Calculations on BaRhAl4 [Pmma] with r2SCAN yield a volume of the unit cell of 259.0 Å³ and a number of formula units Z of 2. With PET-OMAD-S (machine-learned potential), we obtain for fcc La a volume of the unit cell of 135.0 Å³ and a number of atoms in the cell of 4. With GFN1-xTB (tight binding), we obtain for B2PN [P4/mmm] a volume of the unit cell of 33.28 Å³, a number of formula units Z of 1 and a volume per atom of 8.321 Å³. Calculations on Pt2SbTe3 [P-3m1] with r2SCAN+rVV10 yield a volume of the unit cell (Z = 2) of 293.3 Å³. With revM06, we obtain for RbLiH2Br4 [I222] a volume of the unit cell of 427.2 Å³ and a number of formula units Z of 2. With r2SCAN+rVV10, we obtain for PdSe [R-3m] a volume of the unit cell (hexagonal axes) of 232.0 Å³, a number of atoms in the cell of 12 and a volume per atom of 19.33 Å³. Calculations on Cs4NaLiCo2F12 [R3m] with r2SCAN yield a volume of the unit cell (hexagonal axes, 60 atoms) of 982.0 Å³. Calculations on K2CO3 [P63/mcm] with PBEsol yield a volume of the unit cell of 177.9 Å³ and a number of atoms in the cell of 12. With r2SCAN, we obtain for FeAl [P4/mmm] a volume of the unit cell (2 atoms) of 25.18 Å³. Calculations on TiTa2 [P63/mmc] with r2SCAN+rVV10 yield a volume of the unit cell (Z = 4) of 221.7 Å³ and a volume per atom of 18.48 Å³. Calculations on CaCu2O2 [I41/amd] with PET-OMAD-S (machine-learned potential) yield a volume of the unit cell (20 atoms) of 255.6 Å³ and a volume per atom of 12.78 Å³. Calculations on InAlPAs [R3m] with GFN1-xTB (tight binding) yield a volume of the unit cell (hexagonal axes, 12 atoms) of 284.1 Å³. With r2SCAN, we obtain for Ti4CNH2 [R-3m] a volume of the unit cell (hexagonal axes) of 231.8 Å³ and a number of formula units Z of 3. With r2SCAN+rVV10, we obtain for CrVO3 [R-3] a volume of the unit cell (hexagonal axes, 30 atoms) of 291.6 Å³. Calculations on Y2Pt3Pd3 [Pmmm] with r2SCAN yield a volume of the unit cell of 137.8 Å³ and a number of atoms in the cell of 8. With r2SCAN, we obtain for FeTaO4 [I41md] a volume of the unit cell (24 atoms) of 265.9 Å³ and a volume per atom of 11.08 Å³. With r2SCAN, we obtain for ScTiSn [P4/nmm] a volume of the unit cell of 129.8 Å³ and a number of atoms in the cell of 6. With TM, we obtain for CrTiWN3 [P3m1] a volume of the unit cell of 56.14 Å³ and a number of formula units Z of 1. Calculations on SbOI [P4/nmm] with r2SCAN+D4 yield a volume of the unit cell (6 atoms) of 140.2 Å³. Calculations on Na6MgSi8 [Pa-3] with r2SCAN yield a volume of the unit cell of 1562 Å³ and a number of formula units Z of 4. Calculations on Ba2SrNa [F-43m] with AM05+SOC yield a volume of the unit cell (Z = 4) of 859.2 Å³. With PBEsol, we obtain for CuMnPO5 [P-1] a volume of the unit cell (Z = 2) of 175.9 Å³ and a volume per atom of 11.00 Å³. Calculations on HfNi4Au [F-43m] with PBEsol yield a volume of the unit cell of 303.9 Å³, a number of formula units Z of 4 and a volume per atom of 12.66 Å³. Calculations on ScZn3As3 [P63mc] with r2SCAN yield a volume of the unit cell of 282.5 Å³ and a number of atoms in the cell of 14.